r2SCAN+rVV10 gives RbCmPo2 in R-3m a Cm–Po nearest-neighbor distance of 3.23 angstrom and a NN Rb–Po separation of 3.69 angstrom.
r2SCAN predicts that Mg4ZnGa3 in P4/mmm has a NN Mg–Ga separation of 2.86 angstrom and a NN Mg–Zn separation of 2.86 angstrom.
r2SCAN gives FrAm2F8 in C2/m a NN Am–F separation of 2.25 angstrom and a NN Fr–F separation of 3.04 angstrom.
r2SCAN gives Sr4RhPd in C2/c a NN Sr–Rh separation of 3.04 angstrom and a NN Sr–Pd separation of 3.12 angstrom.
r2SCAN+U gives K2CoSiO4 in Pca2_1 a NN Si–O separation of 1.63 angstrom, a NN Co–O separation of 1.96 angstrom and a NN K–O separation of 2.61 angstrom.
r2SCAN predicts that Au8Ga2Ge in C2/m has a NN Au–Ga separation of 2.56 angstrom, a NN Au–Ge separation of 2.63 angstrom and a first-neighbor distance r(Au–Au) of 2.83 angstrom.
r2SCAN predicts that Li4SnP6O18 in P1 has a NN P–O separation of 1.47 angstrom, a NN Li–O separation of 1.97 angstrom and a NN Sn–O separation of 2.25 angstrom.
r2SCAN predicts that La3Ag2Al4 in C2/m has a first-neighbor distance r(Al–Al) of 2.69 angstrom, a NN Ag–Al separation of 2.75 angstrom and a NN La–Al separation of 3.14 angstrom.